According to r2SCAN+U ΔSCF, scaled to measurement, monoclinic Sr2SiO4 has an estimated position of the lowest-energy 4f–5d absorption of trivalent cerium of 3.61 eV. At the r2SCAN+rVV10 level, AgTe3 (silver telluride) (space group Im-3m) shows a Re(ε) at 633 nm of -17 and an imaginary part of the relative permittivity at 633 nm of 4.3. According to r2SCAN, TiV4Si3 (titanium vanadium silicide) (space group I4/mcm) has a G-modulus of 109 GPa, a Young's modulus of elasticity of 259 GPa, a Poisson's ratio ν of 0.19, a crystal density of 5.22 g/cm^3, a bulk modulus (K) of 137 GPa and a universal anisotropy index A^U of 0.26. According to r2SCAN, Zn2(PO4)(OH) (space group P-1) has an E above hull of 0.0 meV per atom, an energy of cohesion of 4.46 eV atom⁻¹ and a crystal density of 4.15 g/cm^3. Measurements on it find a density of 4.12 g/cm³ (tarbuttite, measured specific gravity). At the r2SCAN+rVV10 level, SrCaAu2Sb2 (space group P-3m1) shows a CIELAB lightness of 77, an a* of -2, a yellowness (b*) of 1 and a CIE 1976 a,b chroma of 3. At the r2SCAN+rVV10 level, SrCaBi2 (space group P4/mmm) shows a Sr-4d N(E_F) per eV per Sr atom of 0.16, a Ca-3d N(E_F) per eV per Ca atom of 0.15, a Bi-6s N(E_F) per eV per Bi atom of 0.018 and a Bi-6p N(E_F) per eV per Bi atom of 0.47. According to r2SCAN, BaCm(CO3)2F (space group R-3m) has a formation energy of -2.65 eV atom⁻¹. At the r2SCAN level, intermetallic Y2Ru3Ga (space group P6_3/mmc) shows a net magnetization of 0.24 T and a spin polarization of the density of states at the Fermi level of 6 %. According to HSE06, U2Np3O10 (uranium neptunium oxide) (space group P-1) has a magnitude of the largest Np magnetic moment within atomic spheres of 2.67 Bohr magnetons and a magnitude of the largest U magnetic moment within atomic spheres of 1.70 Bohr magnetons. At the PET-OMat-S (machine-learned potential) level, intermetallic TiNiRu5 (space group P4/mmm) shows a lowest Γ-point phonon frequency excluding acoustic modes (imaginary reported as negative) of 74.74 1/cm. At the r2SCAN+rVV10 level, Ag2CdSnSeS3 (space group Cm) shows an incompressibility of 58 GPa. According to PET-OMat-S (machine-learned potential), LaCeIr2Ga6 (space group Amm2) has an incompressibility of 84 GPa. At the r2SCAN level, Ge6SSe4Te (space group P3m1) shows a volume of 23.9 Å³/atom. According to r2SCAN, Sc2PtSi2 (scandium platinum silicide) (space group P4/mbm) has an interband ε_2 averaged over 800–2500 nm of 18. At the r2SCAN+rVV10 with HSE06 band edges level, substitutional carbon on the arsenic site (C_As) in Ca6Bi2AsP (space group P2_1/c) shows a spectral width of the emission at room temperature (e⁻ capture, initial q = 0) of 0.31 eV. According to r2SCAN, BaZnBO3F (space group P-6) (remark: without LO-TO splitting) has a top zone-centre optical mode of 1252 1/cm. At the PBEsol level, CrVF6 (chromium vanadium fluoride) (space group R-3) shows a largest atomic spin magnetic moment of 2.908 Bohr magnetons. At the r2SCAN level, intermetallic Sr3MgAu3 (space group C2/m) (remark: metallic, and in good metals electrons carry most of the heat) shows a Pugh's ductility index (B/G) of 2.35, a speed of sound (longitudinal) of 2.94 km/s, a shear sound velocity of 1.53 km/s, a Debye-averaged speed of sound of 1.71 km/s, a Debye temperature of 167 K and a κ_min of 0.36 W/mK. At the r2SCAN level, SrPdZn2 (space group Cmcm) shows a width of the hyperbolic region of 0.00 eV and an interband ε_2 averaged over 800–2500 nm of 38. According to r2SCAN, Mg3ZnO4 (magnesium zinc oxide) (space group Pm-3m) has an incompressibility of 173 GPa. According to r2SCAN with HSE06 band edges, Cd on As's site in chalcopyrite CdSiAs2 (space group I-42d) (in the growth that favours it most) has an E_f(q = +2, E_F = E_VBM) of 1.29 eV, an E_f(q = +1, E_F = E_VBM) of 1.05 eV, an E_f(q = 0, E_F = E_VBM) of 1.96 eV, an E_f(q = -1, E_F = E_VBM) of 3.04 eV and an E_f(q = -2, E_F = E_VBM) of 4.84 eV. At the HSE06 level, KInTe2 (potassium indium telluride) (space group I4/mcm) shows a calculated band gap of 1.72 eV. According to r2SCAN, CuAlCr4Se8 (copper aluminum chromium selenide) (space group F-43m) has an E_VBM − E_VBM(opposite spin) of 0.00 eV and a spin splitting between the conduction band edges of 0.17 eV. At the r2SCAN+rVV10 level, a RuB2(001)/cubic ZrO2(111) stack, fit 2 (remark: this method failed a lab check: work of separation) shows an interface separation energy of 1.33 J m⁻². At the r2SCAN level, Au3GeSb (space group C2/m) shows a number of electrons in occupied 5s states per Sb atom of 1.8, a mean energy of the filled antimony 5s states measured from the Fermi level of -9.45 eV, a number of electrons in occupied 5p states per Sb atom of 3.4 and a mean energy of the filled antimony 5p states measured from the Fermi level of -3.58 eV. According to r2SCAN with HSE06 band edges, O vacancy in Mg2GeO4 (space group Fd-3m) (remark: further charges may be stable) has a (2+/+) defect level above the top of the valence band of 2.12 eV, a (2+/+) defect level below the bottom of the conduction band of 3.10 eV, a (+/0) defect level above the top of the valence band of 2.55 eV and a (+/0) defect level below the bottom of the conduction band of 2.67 eV. At the HSE06 with spin–orbit coupling level, CsAg3S2 (space group C2/m) shows an intrinsic conductivity per unit relaxation time (σ/τ) at T = 900 K of 0.0023 ×10¹⁸ per Ω m s. At the r2SCAN level, Pt2TiGe (platinum titanium germanide) (space group Imm2) (no spin) shows a volume of 16.9 Å³/atom. According to r2SCAN+rVV10, C4H8Cl4O2Te (space group Cmcm) has a c-axis hole effective mass of 1.0 m0, a m_h* along b of 4.1 m0 and a hole mass along the a-axis of 4.7 m0. According to PBEsol+DMFT, tetragonal KMnF3 (space group I4/mcm) (+3% uniaxial strain along [001], other dimensions held) (remark: not the ground state) has a largest long-lived d-shell local moment in the paramagnetic state of 4.915 Bohr magnetons and a highest instantaneous on-site magnetic moment of the d electrons of 4.924 Bohr magnetons. According to r2SCAN+U, spinel ZnCo2O4 has an incompressibility of 229 GPa. At the r2SCAN level, the (011) surface of La6Si7Br3 (space group Pmmn) (ending in Br over Si) shows an outward relaxation of surface Br atoms relative to the slab center of -0.07 angstrom.